trigonal Li2BaSrAs2 (P-3m1), fixed Li2BaSrP2 cell by WC → computed band gap 0.82 eV
Zr-Co-In compound Zr$_2$Co$_2$In (P4/mbm), (310) face by DFT (r2SCAN) → surface energy γ 1.82 J/m^2
rubidium lithium ruthenium chloride (RbLi2RuCl8) (P-1) by hybrid DFT (HSE06) → computed band gap 0.89 eV
Ti$_2$TaGa$_2$C$_2$ (titanium tantalum gallium carbide) (P-3m1), (0001) face, sites: 2 by RPA, on RPBE's structures → E$_{ads}$^RPA(CO) -0.06 eV
LiSnSbCl6 (P312), 119Sn Mössbauer spectrum by r²SCAN+rVV10 → Sn IS vs. CaSnO$_3$ or SnO$_2$ 4.35 mm/s, quadrupole splitting ΔE$_Q$ of Sn -0.01 mm/s, principal EFG component V$_{zz}$ at the Sn site 0.081 ×10²¹ V/m², (V$_{xx}$ − V$_{yy}$)/V$_{zz}$ at the Sn site 0.00
ordered Ba$_{0.5}$Sr$_{0.5}$CuSeF (P4mm) by DFT (r2SCAN) → volume 19.3 Å³/atom
Sc-Mg-Pd compound Sc$_3$MgPd$_2$ (P4/mmm) by DFT (r2SCAN) → ratio of absorption cross-section to particle volume for a small sphere suspended in water at wavelengths of 400 to 700 nm 29 μm²/μm³, ratio of absorption cross-section to particle volume for a small sphere suspended in water at wavelengths of 700 to 1350 nm 7.7 μm²/μm³
La$_{0.66}$Al$_{0.34}$O$_{1.167}$N$_{0.222}$ glass by r²SCAN+rVV10 (remark: a learned potential made the glass) → specific mass 5.49 g cm⁻³
Nb$_4$NiP (niobium nickel phosphide) (P4/mcc) by DFT (r2SCAN) → ε$_2$^inter(0.5 eV) 84, ε$_2$^inter(0.75 eV) 52, ε$_2$^inter(1 eV) 49, ε$_2$^inter(1.25 eV) 43, ε$_2$^inter(1.5 eV) 45, ε$_2$^inter(2 eV) 32
In$_4$Al$_3$P$_7$ (indium aluminum phosphide) (R3m) by HSE12s → computed widest gap in the density of states around E$_F$ 1.752 eV, computed HOMO-LUMO gap 1.752 eV
ZnBeTe$_2$ (zinc beryllium telluride) (P-4m2) by HSE06 with spin-orbit coupling → computed band gap 2.22 eV
Rb$_2$Mg$_{17}$Te$_{18}$ (rubidium magnesium telluride) (Cmm2) by r²SCAN+rVV10 → computed band gap 0.00 eV
B$_2$O$_6$SiSr (R-3), fixed CaB$_2$SiO$_6$ cell by HSE06+BSE → ground-state direct-exciton binding energy 1.419 eV, energy of the lowest optically active exciton 6.953 eV, 589 nm refractive index with excitonic contributions included 1.789
Si-site In at the interface of TiSi$_2$(010) (C54 structure) with silicon (001), 1.35 × 10¹⁴ atoms per square centimeter by hybrid DFT (HSE06) (remark: an idealized interface; the same calculation in r2SCAN failed its lab check) → ΔSBH for electrons (doped − undoped) 0.03 eV
Ba2IrAuGe (P4/nmm), (110) surface, 4.3 Å film by hybrid DFT (HSE06) → computed band gap 0.00 eV
beta-Cu$_4$Ti(001) surface, 12.8 Å thick film by DFT (r2SCAN) → mean density of states in a window of roughly ±0.2 eV centred on E$_F$ 0.561 states/eV per atom
Co-Pt-Pd-Cu compound CoPtPdCu (F-43m) by EAM (force field) → volume 12.7 Å³/atom
LaBeTiN$_3$ (lanthanum beryllium titanium nitride) (P2$_1$/m) by r²SCAN shifted to the HSE06 gap → static refractive index n(0) 3.03, high-frequency dielectric constant 9.16, index of refraction at 589 nm 3.35, long-wavelength birefringence 0.243, birefringence at 589 nm 0.444, direct absorption edge (α = 1 μm⁻¹) 1.30 eV
MgNb$_4$O$_{10}$ (magnesium niobium oxide) (P1) by DFT (r2SCAN) → effective mass of electrons at an angle of 33° to the normal of the ab plane 0.73 m_0, m$_e$* at 39° from the (010) plane normal 1.0 m_0, m$_e$* at 43° from a 7.5 m_0
trigonal CdAs$_2$O$_6$(10-12)/tetragonal SnO$_2$(100) interface by r²SCAN+rVV10 → work of separation (WoS) 1.04 J/m^2, closest atomic contact across the interface 1.99 Å, interface dipole Δ 0.197 eV
Y-Mg-Ni compound Y$_4$Mg$_3$Ni$_2$ (P2/m) by DFT (r2SCAN) → plasma frequency ω$_p$ 2.83 eV, v$_F$,rms 3.22 ×10⁵ m/s, λ × ρ$_0$ 21.6 ×10⁻¹⁶ Ω m², minimum plasma energy ħω_p 1.85 eV, highest plasma frequency ω$_p$ in any direction 3.27 eV, figure of merit ρλ along the optimal transport axis 16.8 ×10⁻¹⁶ Ω m²
MnGe4Te5 (I4) by DFT (PBEsol) (remark: not the ground state) → volume 25.2 Å³/atom
AlCaFO$_4$Sr$_2$ (Fmmm) by DFT (r2SCAN) → volume 13.4 Å³/atom
W-Rh compound WRh$_8$ (I4/mmm) by hybrid DFT (HSE06) → computed band gap 0.00 eV